{"formula": "Tl3In2Br6", "sg": "C2/m", "xc": "r2SCAN+rVV10", "unit-cell volume [Å³]": 713.9, "number of atoms in the cell": 22}
{"formula": "CoPtNi3", "sg": "I4mm", "xc": "PBEsol", "volume of the conventional unit cell [Å³]": 114.8, "number of formula units Z": 2}
{"formula": "Nb3B4", "sg": "Immm", "xc": "PET-OMAD-S (machine-learned potential)", "unit cell volume (Z = 2) [Å³]": 144.2}
{"formula": "NbMoSeTe3", "sg": "P3m1", "xc": "rVV10", "unit-cell volume (Z = 1) [Å³]": 156.6}
{"formula": "HfTiO4", "sg": "P2/c", "xc": "r2SCAN", "cell volume [Å³]": 125.6, "number of atoms in the cell": 12}
{"formula": "Th2InH4", "sg": "I4/mcm", "xc": "r2SCAN", "volume of the unit cell (28 atoms) [Å³]": 397.3}
{"formula": "Zr3C2", "sg": "P63/mmc", "xc": "PBEsol", "unit-cell volume [Å³]": 153.7, "number of formula units Z": 2, "volume per atom [Å³]": 15.37}
{"formula": "Pt2TiO6", "sg": "Pbcn", "xc": "r2SCAN+U", "unit-cell volume (Z = 4) [Å³]": 382.0}
{"formula": "InGa3Te2S2", "sg": "Pm", "xc": "r2SCAN+D3(BJ)", "unit cell volume [Å³]": 216.8, "number of atoms in the cell": 8}
{"formula": "CoFeTe2", "sg": "Pc", "xc": "r2SCAN", "unit cell volume (Z = 2) [Å³]": 207.6}
{"formula": "Ni7SnP2", "sg": "I4/mmm", "xc": "r2SCAN", "unit cell volume (20 atoms) [Å³]": 240.4}
{"formula": "LaCuO3", "sg": "Ama2", "xc": "LDA", "unit-cell volume [Å³]": 265.4, "number of atoms in the cell": 20}
{"formula": "Pb3CdSe4", "sg": "I4/mmm", "xc": "MACE-MPA-0 (machine-learned potential)", "unit cell volume [Å³]": 458.0, "number of formula units Z": 2}
{"formula": "Ta2Mo2CN", "sg": "P-3m1", "xc": "r2SCAN", "unit cell volume (Z = 1) [Å³]": 78.38, "volume per atom [Å³]": 13.06}
{"formula": "CaZrO3 (calcium zirconium oxide)", "sg": "R3c", "xc": "PBEsol", "unit-cell volume (hexagonal axes, Z = 6) [Å³]": 393.0, "volume per atom [Å³]": 13.10}
{"formula": "CsRbNa2BrCl3", "sg": "Cm", "xc": "PBEsol", "unit-cell volume (16 atoms) [Å³]": 502.3}